Crystal; Space group; Case; Theory; Cleavage energy [J/m2]
C; R-3m, No. 166; ultrathin sheet, 5 monolayers; PBE+D2; 0.38
MoReS₄; Cm, No. 8; ultrathin sheet, 1L; PBE+D3(BJ); 0.58
SnSSe; C2/m, No. 12; ultrathin sheet, 1L; CHGNet 0.3.0+D3(BJ) (machine-learned potential); 0.39
ZrSSe; P3m1, No. 156; ultrathin sheet, 3 monolayers; vdW-DF-C09; 0.46